First-principles data

[DFT-r2SCAN] Rh3Pt3Zn2 (Pmmm, no. 47): mean Bader basin volume (Rh) = 14.6 Å³, mean Bader basin volume (Pt) = 16.7 Å³, mean Bader basin volume (Zn) = 9.9 Å³
[DFT-r2SCAN] Al4C2SeS (I-4, no. 82): bulk modulus = 115 GPa
[r2SCAN+rVV10] Rb2NaLiTe2 (Ibam, no. 72): field gradient Vzz (Rb) = 1.51 ×10²¹ V/m², field gradient's asymmetry (Rb) = 0.33, quadrupole coupling size (Rb) = 4.87 MHz, highest NQR line (Rb) = 2.48 MHz, field gradient Vzz (Na) = 0.45 ×10²¹ V/m², field gradient's asymmetry (Na) = 0.69
[DFT-r2SCAN] Pa2Ni2In (P4/mbm, no. 127): formation energy = -0.4 eV per atom